Simulation summary

- rhombohedral LaBr2 (lanthanum(II) bromide) (R3m), +2.4% biaxial strain in the (0001) plane: r2SCAN+D3(BJ) (remark: doubtful: the average over energy may be far from the value at the Fermi level itself, and can even change the other way) average DOS within approximately ±0.2 eV of the Fermi level 1.534 states/eV per atom
- orthorhombic Sc5Rh6Au (Immm): DFT-r2SCAN (ρλ)_max (worst transport axis) 21.6 ×10⁻¹⁶ Ω m²
- rhombohedral MgZrO3 (magnesium zirconium trioxide) (R-3), holes in the valence band: HSE06 + spin-orbit coupling thermoelectric power (TEP) at 300 K with doping of 1e+18 per cubic centimetre 820 μV K⁻¹, thermoelectric power (TEP) at 300 K with doping of 1e+19 per cubic centimetre 622 μV K⁻¹, thermoelectric power (TEP) at 300 K with doping of 1e+20 per cubic centimetre 423 μV K⁻¹, thermoelectric power (TEP) at 300 K with doping of 1e+21 per cubic centimetre 224 μV K⁻¹
- hexagonal Dy3CuSnSe7 (P6_3): DFT-HSE06 (remark: 4f levels left out) calculated smallest valence-to-conduction band separation at the same k-point 1.91 eV, calculated Eg (with SOC) 1.84 eV, calculated minimum direct band gap with spin-orbit coupling 1.84 eV